In₄PAs₃ [Pm] by PET-OMAD-S (machine-learned potential) → lowest optical phonon at the zone centre (negative if imaginary) 39.36 cm⁻¹, mean linear thermal expansion coefficient at 300 K 6.529 10⁻⁶/K, mean Grüneisen parameter at 300 K 0.767, heat capacity at constant pressure at 300 K 189.12 J/(mol K), entropy at 298.15 K 300.08 J/(mol K)
TaW₂Ru [F-43m] by DFT-PBEsol → lowest optical phonon at the zone centre (negative if imaginary) 132.5 cm⁻¹, mean linear thermal expansion coefficient at 300 K 5.890 10⁻⁶/K, mean Grüneisen parameter at 300 K 2.014, heat capacity at constant pressure at 300 K 98.64 J/(mol K), entropy at 298.15 K 143.00 J/(mol K)